{"formula": "triclinic In2ZrSc4", "sg": "P-1", "xc": "r2SCAN", "electrons per atom (filled shells, In 5p)": 2.7, "band centre from the Fermi level (filled shells, In 5p) [eV]": -2.00}
{"formula": "tetragonal Al2Ir2CoTi2Mg", "sg": "P-4m2", "xc": "r2SCAN", "electrons per atom (filled shells, Al 3p)": 2.7, "band centre from the Fermi level (filled shells, Al 3p) [eV]": -3.48}
{"formula": "SmCrGe3", "sg": "P63/mmc", "xc": "r2SCAN", "electrons per atom (filled shells, Sm 5d)": 2.2, "band centre from the Fermi level (filled shells, Sm 5d) [eV]": -3.75, "electrons per atom (filled shells, Cr 3d)": 5.2, "band centre from the Fermi level (filled shells, Cr 3d) [eV]": -2.47, "electrons per atom (filled shells, Ge 4s)": 1.4, "band centre from the Fermi level (filled shells, Ge 4s) [eV]": -9.38}
{"formula": "tetragonal Ti8GaN4", "sg": "I4/m", "xc": "r2SCAN", "electrons per atom (filled shells, Ga 4s)": 1.2, "band centre from the Fermi level (filled shells, Ga 4s) [eV]": -6.78, "electrons per atom (filled shells, Ga 4p)": 2.6, "band centre from the Fermi level (filled shells, Ga 4p) [eV]": -2.63, "electrons per atom (filled shells, Ti 3d)": 2.7, "band centre from the Fermi level (filled shells, Ti 3d) [eV]": -2.27}
{"formula": "monoclinic AgGeTaO5", "sg": "C2/c", "xc": "r2SCAN", "electrons per atom (filled shells, Ag 4d)": 9.9, "band centre from the valence band top (filled shells, Ag 4d) [eV]": -1.10, "electrons per atom (filled shells, Ge 4s)": 0.5, "band centre from the valence band top (filled shells, Ge 4s) [eV]": -8.32, "electrons per atom (filled shells, Ge 4p)": 0.9, "band centre from the valence band top (filled shells, Ge 4p) [eV]": -5.23}
{"formula": "hexagonal Sn2Ni4LaCa", "sg": "P-6m2", "xc": "r2SCAN", "electrons per atom (filled shells, Sn 5s)": 1.4, "band centre from the Fermi level (filled shells, Sn 5s) [eV]": -8.26, "electrons per atom (filled shells, Sn 5p)": 3.3, "band centre from the Fermi level (filled shells, Sn 5p) [eV]": -3.14}
{"formula": "Cs6Br2Cl3F", "sg": "C2/m", "xc": "r2SCAN+rVV10", "electrons per atom (filled shells, Cs 5p)": 6.0, "band centre from the valence band top (filled shells, Cs 5p) [eV]": -6.13, "electrons per atom (filled shells, Br 4p)": 5.8, "band centre from the valence band top (filled shells, Br 4p) [eV]": -0.20, "electrons per atom (filled shells, Cl 3p)": 5.8, "band centre from the valence band top (filled shells, Cl 3p) [eV]": -0.52}
{"formula": "β-mercuric chromate", "xc": "r2SCAN", "electrons per atom (filled shells, Hg 5d)": 9.8, "band centre from the valence band top (filled shells, Hg 5d) [eV]": -4.91, "electrons per atom (filled shells, Cr 3d)": 3.9, "band centre from the valence band top (filled shells, Cr 3d) [eV]": -4.06, "electrons per atom (filled shells, O 2p)": 4.7, "band centre from the valence band top (filled shells, O 2p) [eV]": -2.77}